## MgIn2Ga2 [P4/mbm]
r2SCAN results
unit cell volume (Z = 2): 219.9 Å³

## BaCaAu2Zn2 [C2/m]
HSE06 results
unit cell volume (12 atoms): 304.3 Å³
volume per atom: 25.36 Å³

## Mn2Hg3Se2Te3 [C2/m]
PBEsol results
unit cell volume (Z = 2): 473.4 Å³
volume per atom: 23.67 Å³

## TaTi2N3 [R32]
PET-OMat-S (machine-learned potential) results
unit cell volume (hexagonal axes, Z = 3): 183.3 Å³

## BaBiSb [P21/m]
r2SCAN+rVV10 results
unit cell volume: 217.6 Å³
number of atoms in the cell: 6
volume per atom: 36.27 Å³

## AgSb3 [Pm-3m]
PET-MAD-S 1.6 (machine-learned potential) results
unit cell volume (Z = 1): 100.4 Å³

## Hg4InAsSe4 [R3m]
r2SCAN+rVV10 results
unit cell volume (hexagonal axes, Z = 3): 864.3 Å³

## LaSnO [P4/nmm]
r2SCAN+rVV10 results
unit cell volume (Z = 2): 144.9 Å³

## La6BiSe8 [Fm-3m]
PET-OMat-S (machine-learned potential) results
unit cell volume (Z = 4): 1802 Å³

## Cs2SnBr2Cl2I2 [Fmmm]
PBEsol results
unit cell volume (Z = 4): 1319 Å³
volume per atom: 36.65 Å³

## Ag2GeS3 [P21/c]
r2SCAN results
unit cell volume: 546.5 Å³
number of formula units Z: 4

## TiCuAl2 [Fm-3m]
PET-OMat-S (machine-learned potential) results
unit cell volume: 237.0 Å³
number of atoms in the cell: 16
volume per atom: 14.81 Å³

## Ba3Sr3As2PBr3 [Cm]
PBEsol+D3(BJ) results
unit cell volume (Z = 2): 775.7 Å³
volume per atom: 32.32 Å³

## alpha-BeCl2 [Ibam]
PET-OMAD-S+D3(BJ) (machine-learned potential) results
unit cell volume (12 atoms): 248.8 Å³
volume per atom: 20.73 Å³

## Na2O [Fm-3m]
PET-OMAD-S (machine-learned potential) results
unit cell volume (Z = 4): 170.1 Å³
volume per atom: 14.17 Å³

## hexagonal diamond Si
LDA results
unit cell volume: 79.22 Å³
number of atoms in the cell: 4
volume per atom: 19.80 Å³

## HfAs2O7 [P21/c]
HSE06 results
unit cell volume: 655.6 Å³
number of formula units Z: 4

## LaIrO4 [P21/c]
r2SCANh results
unit cell volume (24 atoms): 316.3 Å³
volume per atom: 13.18 Å³

## ThIr3 [R-3m]
r2SCAN+rVV10 results
unit cell volume (hexagonal axes, Z = 9): 651.6 Å³

## Ti2Fe2Co5Al5 [R-3m]
r2SCAN results
unit cell volume (hexagonal axes, Z = 3): 490.1 Å³

## BaSr2Mg [P4mm]
PBEsol results
unit cell volume (Z = 1): 183.4 Å³
volume per atom: 45.86 Å³

## K4TlPu3O12 [Fmmm]
r2SCAN results
unit cell volume (Z = 4): 1323 Å³
volume per atom: 16.54 Å³

## La2TaNb3Ru6 [I4mm]
PET-OMat-S (machine-learned potential) results
unit cell volume: 439.2 Å³
number of formula units Z: 2

## Sc2TiN2 [Immm]
r2SCAN results
unit cell volume: 129.6 Å³
number of formula units Z: 2

## TiZrV2N4 [P3m1]
TPSS results
unit cell volume (8 atoms): 92.73 Å³
volume per atom: 11.59 Å³

## ordered Ga0.5Al0.5As [P3m1]
LDA results
unit cell volume: 89.08 Å³
number of atoms in the cell: 4

## Ca2NiPtN [P4/mmm]
r2SCAN results
unit cell volume (Z = 1): 86.65 Å³

## Ta6CrMo5 [Immm]
HSE06 results
unit cell volume (Z = 2): 389.0 Å³

## LiI [P63/mmc]
CHGNet 0.3.0 (machine-learned potential) results
unit cell volume (Z = 2): 129.0 Å³

## Ti2W3S4Se6 [P3m1]
r2SCAN+rVV10 results
unit cell volume (15 atoms): 300.1 Å³
volume per atom: 20.01 Å³

## Zr2NbN3 [P-6]
PBEsol results
unit cell volume (6 atoms): 73.40 Å³

## C14H12Cl6Si2 [P-1]
HSE06+D3 results
unit cell volume: 463.2 Å³
number of formula units Z: 1